Calculations on In5SbAs4 [I4/mmm, no. 139] with PET-OMat-S (machine-learned potential) yield a unit-cell volume (20 atoms) of 497.3 Å³ and a volume per atom of 24.87 Å³. With vdW-DF, we obtain for VAg intermetallic [Pmma, no. 51] a unit-cell volume of 65.08 Å³, a number of formula units Z of 2 and a volume per atom of 16.27 Å³. Calculations on BaSr3Co2Pd2N2 [Fmmm, no. 69] with PBEsol yield a unit-cell volume (40 atoms) of 807.5 Å³. With r²SCAN+rVV10, we obtain for RuB2 [Pmmn] a unit-cell volume (Z = 2) of 53.58 Å³ and a volume per atom of 8.930 Å³. With MACE-MPA-0 (machine-learned potential), we obtain for ZrSi2-type HfSi2 a unit-cell volume (Z = 4) of 193.4 Å³. Calculations on TlPbBi intermetallic [P-6m2, no. 187] with r2SCAN yield a unit-cell volume of 95.70 Å³ and a number of atoms in the cell of 3. Calculations on Ti2PdAg intermetallic [Fm-3m, no. 225] with PBEsol yield a unit-cell volume (16 atoms) of 256.7 Å³. Calculations on CoPd intermetallic [P2_1/m, no. 11] with PBEsol yield a unit-cell volume (4 atoms) of 50.86 Å³. With PBE+D3(BJ), we obtain for NbSnS3Se [P3m1, no. 156] a unit-cell volume (Z = 1) of 128.3 Å³. Calculations on CaB2C6 [F222, no. 22] with r2SCAN yield a unit-cell volume (Z = 4) of 414.4 Å³. With rev-vdW-DF2, we obtain for InB5N4P2 [Cm, no. 8] a unit-cell volume (24 atoms) of 294.0 Å³. With CHGNet 0.3.0 (machine-learned potential), we obtain for LaPt2Si2 (lanthanum platinum silicide) [P4/nmm, no. 129] a unit-cell volume (10 atoms) of 185.2 Å³.